Simulation summary

UPb3Na2Te6 (C2/m) | r2SCAN+rVV10 | hole effective mass at 20° from the a axis: 0.39 mₑ | effective hole mass along a direction tilted 20° from the normal to the a–b plane: 0.67 mₑ | mh* (∥ b): 0.77 mₑ
Er2DyLi3Te6 (C2/m) | r2SCAN+rVV10 | hole effective mass perpendicular to the ab plane: 0.42 mₑ | mh* (∥ b): 0.72 mₑ | hole effective mass along the a axis: 0.73 mₑ
BiAuOS (P21) | r²SCAN | hole mass 16° off [10−1]: 0.59 mₑ | mh* (∥ b): 0.82 mₑ | hole mass 18° off [101]: 2.5 mₑ
C13H22SSi2 (P-1) | r2SCAN+rVV10 | hole effective mass at 6° from the a axis: 4.7 mₑ | mh at 5° to [001]: 10 mₑ
YF3 (Cmcm) | r²SCAN | mh* (∥ b): 2.7 mₑ | hole effective mass along the a axis: 7.1 mₑ | hole effective mass along [001]: 7.4 mₑ
SnMgK2Se4 (I-42m) | r2SCAN+rVV10 | mh* (ab plane): 0.81 mₑ | hole effective mass along [001]: 1.7 mₑ
K5AuAs2 (P63/mmc) | r2SCAN+rVV10 | mh* (ab plane): 2.5 mₑ | hole effective mass along [001]: 11 mₑ
Rh2SrO4 (Pmmn) | r²SCAN | mh* (∥ b): 4.3 mₑ | hole effective mass along the a axis: 5.1 mₑ | hole effective mass along [001]: 11 mₑ
MoUSrO6 (C2/c) | r2SCAN+U | effective hole mass mh along the reciprocal axis a*: 2.5 mₑ | hole effective mass along [001]: 9.1 mₑ | mh* (∥ b): 49 mₑ
Li2PuCl6 (P42/mnm) | r²SCAN | mh* (ab plane): 1.8 mₑ
CaNi2(PO4)2 (R-3) | r2SCAN+U | mh* (ab plane): 7.5 mₑ | hole effective mass along [001]: 9.8 mₑ
C13H11NSSe (P-1) | r2SCAN+rVV10 | mh at 10° to [001]: 2.6 mₑ | hole mass 23° off [11−1]: 5.0 mₑ | hole mass 19° off the (010) normal: 12 mₑ